Task: estimate the HSE06 result for a vacancy of La next to a vacancy of O in hexagonal La2O3 (P-3m1) (remark: v_La–v_O(-5) may not be converged).
Answer: pair binding energy for Fermi energy at the conduction band edge (isolated defects minus complex) -0.59 eV

Task: estimate the HSE06 result for substitutional Y on the Hf site adjacent to substitutional W on the Hf site in monoclinic HfO2 (#14).
Answer: pair binding energy for Fermi energy at mid-gap (isolated defects minus complex) 0.55 eV and pair binding energy for neutral defects (isolated defects minus complex) 3.34 eV

Task: estimate the PBE0 result for a B vacancy adjacent to substitutional Mg on the B site in h-BN (#194) (remark: Mg_B–v_B(-4) may not be converged; Mg_B–v_B can rearrange into a lower defect; v_B(-3) may not be converged; v_B can rearrange into a lower defect).
Answer: pair binding energy for (Mg_B–V_B)^4- from Mg_B^- + V_B^3- (isolated defects minus complex) 0.24 eV

Task: estimate the HSE06 result for substitutional B on the Si site adjacent to substitutional Al on the Si site in 3C-SiC (#216) (remark: Al_Si(0) may not be converged).
Answer: pair binding energy for (Al_Si–B_Si)^0 from Al_Si^0 + B_Si^0 (isolated defects minus complex) 0.40 eV

Q: What does HSE06 give for substitutional La on the Zr site adjacent to substitutional C on the O site in ordered Hf0.5Zr0.5O2 (#7) (ordered arrangement of the alloy atoms)?
A: The pair binding energy for Fermi energy at the conduction band edge (isolated defects minus complex) is -0.87 eV and the pair binding energy for neutral defects (isolated defects minus complex) is 3.11 eV.

Q: What does PBE0 give for an Al vacancy adjacent to substitutional B on the Al site in AlN (remark: B_Al–v_Al can rearrange into a lower defect; v_Al can rearrange into a lower defect)?
A: The pair binding energy for (B_Al–V_Al)^+ from B_Al^0 + V_Al^+ (isolated defects minus complex) is 0.59 eV, the pair binding energy for (B_Al–V_Al)^0 from B_Al^0 + V_Al^0 (isolated defects minus complex) is 0.52 eV, the pair binding energy for (B_Al–V_Al)^- from B_Al^0 + V_Al^- (isolated defects minus complex) is 0.54 eV, the pair binding energy for (B_Al–V_Al)^2- from B_Al^0 + V_Al^2- (isolated defects minus complex) is 0.45 eV and the pair binding energy for (B_Al–V_Al)^3- from B_Al^0 + V_Al^3- (isolated defects minus complex) is 0.31 eV.

Q: What does PBE0 give for an O vacancy adjacent to substitutional C on the Al site in corundum (Al2O3) (remark: C_Al–v_O can rearrange into a lower defect)?
A: The pair binding energy for (C_Al–V_O)^+ from C_Al^+ + V_O^0 (isolated defects minus complex) is 1.87 eV.

Task: estimate the HSE06 result for substitutional P on the Te site adjacent to substitutional In on the Cd site in CdTe.
Answer: pair binding energy for (In_Cd–P_Te)^0 from In_Cd^+ + P_Te^- (isolated defects minus complex) 0.58 eV

Q: What does PBE0 give for substitutional Y on the Zr site adjacent to substitutional Ta on the Zr site in baddeleyite (ZrO2)?
A: The pair binding energy for (Ta_Zr–Y_Zr)^+ from Ta_Zr^+ + Y_Zr^0 (isolated defects minus complex) is 0.11 eV, the pair binding energy for (Ta_Zr–Y_Zr)^0 from Ta_Zr^+ + Y_Zr^- (isolated defects minus complex) is 0.26 eV and the pair binding energy for (Ta_Zr–Y_Zr)^- from Ta_Zr^0 + Y_Zr^- (isolated defects minus complex) is 0.08 eV.

Task: estimate the PBE0 result for Be on Ga's site next to S on O's site in beta-Ga2O3 (C2/m).
Answer: pair binding energy for (Be_Ga–S_O)^+ from Be_Ga^- + S_O^2+ (isolated defects minus complex) 1.52 eV and pair binding energy for (Be_Ga–S_O)^- from Be_Ga^- + S_O^0 (isolated defects minus complex) 0.44 eV

Q: What does HSE06 give for Mg on In's site next to a vacancy of O in bixbyite In2O3 (Ia-3)?
A: The pair binding energy for (Mg_In–V_O)^2+ from Mg_In^0 + V_O^2+ (isolated defects minus complex) is 0.50 eV and the pair binding energy for (Mg_In–V_O)^+ from Mg_In^- + V_O^2+ (isolated defects minus complex) is 1.09 eV.

Task: estimate the HSE06 result for substitutional W on the Mo site adjacent to substitutional O on the S site in 2H-MoS2.
Answer: pair binding energy for (O_S–W_Mo)^0 from O_S^0 + W_Mo^0 (isolated defects minus complex) 0.07 eV

Task: estimate the r2SCAN result for N on S's site next to interstitial H in 2H-WS2 (P63/mmc).
Answer: pair binding energy for (N_S–H_i)^0 from N_S^- + H_i^+ (isolated defects minus complex) 2.82 eV

Q: What does HSE06 give for an interstitial F atom adjacent to Al at a substitutional site in Ge?
A: The pair binding energy for (Al_Ge–F_i)^0 from Al_Ge^- + F_i^+ (isolated defects minus complex) is 1.22 eV and the pair binding energy for (Al_Ge–F_i)^2- from Al_Ge^- + F_i^- (isolated defects minus complex) is 0.33 eV.

Task: estimate the PBE0 result for P on Ge's site next to Si on Ge's site in α-quartz GeO2 (P3121).
Answer: pair binding energy for (P_Ge–Si_Ge)^+ from P_Ge^+ + Si_Ge^0 (isolated defects minus complex) -0.05 eV

Q: What does r2SCAN give for substitutional Sn on the Si site adjacent to substitutional Mg on the Si site in α-quartz SiO2 (remark: the host may rearrange around Mg_Si–Sn_Si(0); the host may rearrange around Mg_Si(0))?
A: The pair binding energy for (Mg_Si–Sn_Si)^0 from Mg_Si^0 + Sn_Si^0 (isolated defects minus complex) is 1.16 eV.

Q: What does r2SCAN give for an interstitial H atom adjacent to substitutional Na on the Mg site in MgO?
A: The pair binding energy for (Na_Mg–H_i)^0 from Na_Mg^- + H_i^+ (isolated defects minus complex) is 0.85 eV and the pair binding energy for (Na_Mg–H_i)^2- from Na_Mg^- + H_i^- (isolated defects minus complex) is -0.29 eV.

Task: estimate the HSE06 result for a Zn vacancy adjacent to a Te vacancy in ZnTe (remark: v_Te can rearrange into a lower defect).
Answer: pair binding energy for Fermi energy at the valence band edge (isolated defects minus complex) 1.04 eV, pair binding energy for Fermi energy at mid-gap (isolated defects minus complex) 1.68 eV, pair binding energy for Fermi energy at the conduction band edge (isolated defects minus complex) 0.74 eV and pair binding energy for neutral defects (isolated defects minus complex) 3.17 eV

Task: estimate the r2SCAN result for an interstitial H atom adjacent to a Sn vacancy in α-SnO (#129).
Answer: pair binding energy for (V_Sn–H_i)^- from V_Sn^2- + H_i^+ (isolated defects minus complex) 1.72 eV

Task: estimate the HSE06 result for B on Ga's site next to B on Ga's site in zinc-blende GaAs (F-43m).
Answer: pair binding energy for (B_Ga–B_Ga)^0 from B_Ga^0 + B_Ga^0 (isolated defects minus complex) -0.15 eV

Task: estimate the HSE06 result for substitutional P on the Si site adjacent to substitutional C on the N site in orthorhombic Si2N2O (#36).
Answer: pair binding energy for Fermi energy at the valence band edge (isolated defects minus complex) 0.32 eV, pair binding energy for Fermi energy at mid-gap (isolated defects minus complex) 1.72 eV and pair binding energy for neutral defects (isolated defects minus complex) 4.43 eV